PBE gives MgHg3S4 [P3m1] a cell volume V of 208.0 Å³ and a number of formula units Z of 1. r2SCAN+rVV10 gives Sr2Mn3P2S2 [P4/nmm] a cell volume V (18 atoms) of 395.3 Å³.